WMo5 [P2/m]
functional: MACE-MPA-0 (machine-learned potential)
volume of the conventional unit cell: 94.36 Å³
number of atoms in the cell: 6

La2NiGa [P21/m]
functional: DFT (r2SCAN)
unit cell volume: 204.5 Å³
number of formula units Z: 2

AgGaKFrCl<sub>6</sub> [F-43m, no. 216]
functional: PET-MAD-S 1.6 (machine-learned potential)
unit cell volume (Z = 4): 1064 Å³
volume per atom: 26.61 Å³

TaW2MoSe8 [Pmm2]
functional: GFN1-xTB (tight binding)
volume of the conventional unit cell (12 atoms): 225.1 Å³
volume per atom: 18.76 Å³

SnCu<sub>2</sub>Zr [P6<sub>3</sub>/mmc, no. 194]
functional: DFT (r2SCAN)
cell volume: 134.9 Å³
number of formula units Z: 2
volume per atom: 16.86 Å³

FeCs<sub>3</sub>F<sub>6</sub> [Fm-3m, no. 225]
functional: r2SCAN+U
unit cell volume: 851.2 Å³
number of formula units Z: 4

Zr<sub>2</sub>HfBa<sub>3</sub>O<sub>9</sub> [Cmmm, no. 65]
functional: DFT (r2SCAN)
conventional cell volume: 442.0 Å³
number of atoms in the cell: 30

Lu<sub>2</sub>VO<sub>8</sub>As [I-4m2, no. 119]
functional: r2SCAN+rVV10
volume of the conventional unit cell (24 atoms): 301.2 Å³

Ni<sub>4</sub>Co<sub>3</sub>Fe [I4/mmm, no. 139]
functional: DFT (r2SCAN)
cell volume: 172.3 Å³
number of formula units Z: 2

ZrHfO<sub>4</sub> [P2<sub>1</sub>/m, no. 11]
functional: DFT (PBEsol)
cell volume: 249.0 Å³
number of atoms in the cell: 12

SOF<sub>2</sub> [Pca2<sub>1</sub>, no. 29]
functional: HSE06+D3(BJ)
unit cell volume (Z = 4): 279.1 Å³
volume per atom: 17.45 Å³

TiO<sub>2</sub> [Fd-3m, no. 227]
functional: PBEsol+U
conventional cell volume (Z = 8): 613.2 Å³

Bi<sub>2</sub>In<sub>4</sub>Ca [C2/m, no. 12]
functional: hybrid DFT (HSE06)
unit cell volume: 397.2 Å³
number of formula units Z: 2
volume per atom: 28.37 Å³

Mo<sub>3</sub>WTe<sub>8</sub> [Imm2, no. 44]
functional: rev-vdW-DF2
volume of the unit cell (24 atoms): 609.0 Å³

La<sub>2</sub>SrS<sub>2</sub>F<sub>4</sub> [I4/mmm, no. 139]
functional: HISS
volume of the conventional unit cell: 323.5 Å³
number of formula units Z: 2
volume per atom: 17.97 Å³

HgBe<sub>2</sub>SSe<sub>2</sub> [Cmc2<sub>1</sub>, no. 36]
functional: PBE0
cell volume V: 463.6 Å³
number of atoms in the cell: 24